Computed values

F6 Ni1 Pt1 (No. 148) by DFT (PBEsol) => total magnetic moment per formula unit 2.0 μB
Mg1 S1 (No. 140) by DFT (r2SCAN) => total magnetic moment per formula unit 0.00 μB